compound & space group & functional & remark & result \\
\hline
monoclinic Mg1 O4 Zn3 & Cm & PET-OMat-S+D3(BJ) (machine-learned potential) & - & volume of the conventional unit cell 386.3 Å³; number of atoms in the cell 32 \\
cubic K1 N2 Sb1 & Fd-3m & DFT-PBEsol & doubtful: two programs disagree under PBEsol & volume of the conventional unit cell (32 atoms) 699.8 Å³ \\
tetragonal F5 Pb1 Tl3 & P4/nmm & r2SCAN+rVV10 & - & volume of the conventional unit cell 338.9 Å³; number of formula units Z 2; volume per atom 18.83 Å³ \\
hexagonal Ag1 Na2 Nb1 O4 & P-6m2 & DFT-PBE & - & volume of the conventional unit cell (Z = 1) 119.9 Å³ \\
TiV3O4 & P-4m2 & DFT (r2SCAN) & - & volume of the conventional unit cell 77.68 Å³; number of atoms in the cell 8 \\
B2 RhAl & - & OFR2 & - & volume of the conventional unit cell (2 atoms) 26.22 Å³ \\
tetragonal In2 Pd1 & I4/mcm & DFT (r2SCAN) & - & volume of the conventional unit cell 246.0 Å³; number of formula units Z 4; volume per atom 20.50 Å³ \\
rhombohedral Na1 O4 U1 & R-3m & DFT-PBEsol & - & volume of the conventional unit cell (hexagonal axes) 239.2 Å³; number of formula units Z 3 \\
rhombohedral Co2 Mg1 Mn1 & R-3m & hybrid DFT (HSE06) & doubtful & volume of the conventional unit cell (hexagonal axes) 185.9 Å³; number of formula units Z 3 \\
zinc-blende AlP & F-43m & DFT-PBEsol & - & volume of the conventional unit cell (Z = 4) 164.3 Å³; volume per atom 20.53 Å³ \\
orthorhombic Nb1 Pd2 & Immm & TM & - & volume of the conventional unit cell (Z = 2) 92.47 Å³; volume per atom 15.41 Å³ \\
rhombohedral Li4 N2 Zn1 & R-3m & DFT (r2SCAN) & - & volume of the conventional unit cell (hexagonal axes) 214.4 Å³; number of atoms in the cell 21 \\